DFT results

According to PBEsol, baddeleyite-type titanium(IV) oxide in P2_1/c has a unit cell volume (Z = 4) of 114.7 Å³.
According to r²SCAN+rVV10, KSnSb in P6_3mc has a unit cell volume (6 atoms) of 217.7 Å³ and a volume per atom of 36.29 Å³.
At the r2SCAN level, RbKLiAlF6 in F-43m shows a unit cell volume (Z = 4) of 502.8 Å³.
At the HISS level, Zr6CrSb2 in P-62m shows a unit cell volume (Z = 1) of 191.9 Å³.
At the SevenNet-0 (machine-learned potential) level, Ca2Cu in I4/mmm shows a unit cell volume (6 atoms) of 169.5 Å³.
According to r²SCAN+rVV10, titanyl fluoride (TiOF2) in Cc has a unit cell volume of 202.9 Å³ and a number of atoms in the cell of 16.
At the PET-MAD-S 1.6 (machine-learned potential) level, Cu2GeSe3 in Cmc21 shows a unit cell volume (24 atoms) of 519.0 Å³.
At the PBE level, Fe3PtPd in P4mm shows a unit cell volume of 136.0 Å³ and a number of atoms in the cell of 10.